Task: estimate the r2SCAN with HSE06 band edges result for interstitial chromium (Cr_i) in monoclinic gallium sesquioxide (remark: further charges may be stable).
Answer: ε(3+/4+) − Ev 0.96 eV, Ec − ε(3+/4+) 3.22 eV, ε(1+/3+) − Ev 3.67 eV, Ec − ε(1+/3+) 0.51 eV, ε(0/1+) − Ev 3.87 eV and Ec − ε(0/1+) 0.31 eV

Q: What does r2SCAN+rVV10 with HSE06 band edges give for a missing tellurium atom (VTe) in B1 strontium monotelluride (remark: further charges may be stable)?
A: The ε(1+/2+) − Ev is 1.01 eV, the Ec − ε(1+/2+) is 1.43 eV, the ε(0/1+) − Ev is 2.05 eV and the Ec − ε(0/1+) is 0.40 eV.